In2Al5As6Sb in R3m, (0001) in-plane biaxial strain of -1.5% by GGA-PBEsol -> lowest optical phonon at the zone centre (negative if imaginary) 24.17 cm⁻¹
GeSi3 in C2/m by GFN1-xTB (tight binding) -> lowest optical phonon at the zone centre (negative if imaginary) 78.16 cm⁻¹
B19 WIr in Pmma, +1.5% biaxial strain in the (100) plane by r2SCAN meta-GGA -> lowest optical phonon at the zone centre (negative if imaginary) 91.39 cm⁻¹
CaZn4Se5 in I-4m2 by r2SCAN meta-GGA -> lowest optical phonon at the zone centre (negative if imaginary) 25.19 cm⁻¹, mean electronic relative permittivity 5.823, long-wavelength refractive index (mean over directions) 2.413
Mn2AlSi in I4mm by GGA-PBEsol -> lowest optical phonon at the zone centre (negative if imaginary) 175.3 cm⁻¹
CuAg in P-6m2 by EAM (force field) -> lowest optical phonon at the zone centre (negative if imaginary) 91.75 cm⁻¹
Si5C in P3m1 by GGA-PBEsol -> lowest optical phonon at the zone centre (negative if imaginary) 95.53 cm⁻¹
InGa2AlSb4 in P-42m by DFT-LDA -> lowest optical phonon at the zone centre (negative if imaginary) 41.98 cm⁻¹
NiAs-type AlP in P6_3/mmc, 2 GPa by GGA-PBEsol -> lowest optical phonon at the zone centre (negative if imaginary) 198.8 cm⁻¹
ScTiS in P4/nmm by SevenNet-0 (machine-learned potential) -> lowest optical phonon at the zone centre (negative if imaginary) 76.33 cm⁻¹
Sr2SnO2SeS in Cm, (100) in-plane biaxial strain of +0.5% by GGA-PBEsol -> lowest optical phonon at the zone centre (negative if imaginary) 81.79 cm⁻¹, mean electronic relative permittivity 5.651, long-wavelength refractive index (mean over directions) 2.377
Au9CdIn2 in P-3m1 by HSE06 hybrid DFT -> lowest optical phonon at the zone centre (negative if imaginary) 34.41 cm⁻¹
TiIr2Al in Fm-3m by r2SCAN meta-GGA -> lowest optical phonon at the zone centre (negative if imaginary) 47.42 cm⁻¹
UAg2Si2 in I4/mmm by GGA-PBEsol -> lowest optical phonon at the zone centre (negative if imaginary) 100.3 cm⁻¹
LaBiO2S in I4mm by GGA-PBEsol -> lowest optical phonon at the zone centre (negative if imaginary) 76.15 cm⁻¹
delta′-NbN, -1.6% [0001] uniaxial strain by HSE06 hybrid DFT -> lowest optical phonon at the zone centre (negative if imaginary) 182.7 cm⁻¹